HSE06 predicts that TlPaOBr₄ [C2/m, #12] has a calculated band gap of 3.3 eV. HSE06 predicts that Na₂UO₄ [Cmmm, #65] has a calculated band gap of 4.0 eV. PBE0@PBE predicts that wurtzite MgSe [P63mc] (-1% biaxial strain in the (0001) plane) has a calculated band gap of 4.4 eV. Experiment gives unstrained MgSe (zinc blende, F-43m) a band gap of 4.05 eV (300 K). HSE06 gives wurtzite ZnO [P6₃mc, #186] (+2% biaxial strain in the (0001) plane, other dimensions held) a calculated band gap of 2.4 eV. Experiment gives unstrained ZnO (P63mc) a band gap of 3.3 eV (298 K).